DFT results

RhPdZnGa in P4mm, No. 99 by r2SCAN meta-GGA → elastic tensor component C11 220 GPa, elastic tensor component C12 181 GPa, elastic tensor component C13 150 GPa, elastic tensor component C33 245 GPa, elastic tensor component C44 85.0 GPa, elastic tensor component C66 93.5 GPa
Cd3BeTe4 in I-42m, electrons by r2SCAN+SOC → S (900 K, doping 1e+18 cm⁻³) -387 μV K⁻¹, S (900 K, doping 1e+19 cm⁻³) -204 μV K⁻¹, S (900 K, doping 1e+20 cm⁻³) -108 μV K⁻¹